First-principles data

Formula, Space group, System, Functional, Remark, Result
Na2CdCl4, Pbam, holes, r2SCAN + SOC, -, maximum PF/τ at 300 K 21 ×10¹⁰ W/(m K² s); maximum PF/τ at 600 K 27 ×10¹⁰ W/(m K² s); maximum PF/τ at 900 K 29 ×10¹⁰ W/(m K² s)
olivine-type Ca2GeS4, -, -, r²SCAN, -, ΔH_f -1.61 eV atom⁻¹
Pm(0001)/CdZnTe2(112) [zincblende (110)] Schottky contact, -, -, r2SCAN+rVV10 with HSE06 band edges, this method failed a lab check: a barrier's change between two metals on one substrate; 4f levels left out, Schottky barrier to the conduction band 0.233 eV; Schottky barrier to the valence band 1.30 eV
FePd6Ag, Fm-3m, "double counting: fixed, bands: r2scan, kelvin: 600", "r2SCAN+DMFT at 600 K with a fixed double counting, paramagnetic", -, gap in the paramagnetic DMFT spectral function 0.0 eV; maximum persistent local magnetic moment along one axis in the paramagnetic state (DMFT) 3.13 Bohr magnetons; maximum instantaneous local moment along a single axis (DMFT) 3.23 Bohr magnetons
MgF2(101)/WSe2(0001), -, -, r2SCAN+rVV10 with HSE06 band edges, -, valence band offset E_v(MgF2) − E_v(WSe2) -5.31 eV; conduction band offset E_c(MgF2) − E_c(WSe2) 2.91 eV
ordered Li0.5Na0.5Ta0.5Nb0.5Se3, Cm, superlattice with 1/1 periodicity, r²SCAN, -, mean separation ⟨d⟩ between tantalum and its 4 closest neighbors 2.409 Å; mean separation ⟨d⟩ between niobium and its 4 closest neighbors 2.417 Å
LiCu3TiTe4, P-43m, "(111) biaxial strain, ε = +4.5%", HSE06, -, lowest optical phonon frequency at Γ (imaginary shown as negative) 55.74 cm-1
HfPt2Ga, P6_3/mmc, "(11-20) biaxial strain, ε = -0.75%", PBEsol, without LO-TO splitting, highest-frequency Γ mode without LO–TO splitting 233 cm-1
TaTi3Sb2P2, P3m1, -, r²SCAN, -, electronic density of states near the Fermi level (within about 0.2 eV) 0.394 states/eV per atom
DyBi2O4I, P4/mmm, Fe dopant on a Dy site, DD-RSH-CAM, 4f levels left out, (0/-) CTL above the VBM 1.52 eV; (0/-) CTL below the CBM 1.08 eV
Ti2Nb3N5(010) surface, C2/m, film 8.6 angstroms in thickness, BLYP, doubtful: it includes the strain energy of another functional's geometry, surface energy σ 0.73 J/m2
Ag2SnTe2Se, Cmc21, electrons, r2SCAN + SOC, "The undoped crystal's own electrons and holes change the coefficient by 10 μV/K or more up to 10¹⁸ per cm³ at 300 K, up to 10¹⁹ at 600 K and up to 10¹⁹ at 900 K, and the second set's often at heavier doping and lower temperature too. Those values hang on the gap, and on giving electrons and holes the same relaxation time. r2SCAN usually makes a gap too narrow. HSE06 gives these bands a gap of 0.37 eV", Seebeck coefficient at 600 K and a carrier concentration of 1e+18 cm⁻³ -104 uV/K; Seebeck coefficient at 600 K and a carrier concentration of 1e+19 cm⁻³ -119 uV/K; Seebeck coefficient at 600 K and a carrier concentration of 1e+20 cm⁻³ -108 uV/K
3R delafossite YCuO2, -, "+2% biaxial strain parallel to (11-20), zero out-of-plane strain", PBEsol, without LO-TO splitting, highest-frequency Γ mode without LO–TO splitting 633 cm-1
HfZrON2, I4mm, at 600 kelvin, r²SCAN, -, 50% thermal conductivity accumulation frequency 57 cm-1; 90% thermal conductivity accumulation frequency 404 cm-1
C17H11AuClN5Pt, Cmc2_1, -, r2SCAN+rVV10, -, nitrogen 2p occupation number per atom 3.5; mean energy of the filled nitrogen 2p states measured from the valence band edge -5.46 eV; hydrogen 1s occupation number per atom 0.7; mean energy of the filled hydrogen 1s states measured from the valence band edge -6.47 eV; chlorine 3p occupation number per atom 5.5; mean energy of the filled chlorine 3p states measured from the valence band edge -2.35 eV
Rb7Au5H2, Immm, -, r²SCAN, -, ρλ product along the least favorable axis 158 ×10⁻¹⁶ Ω m²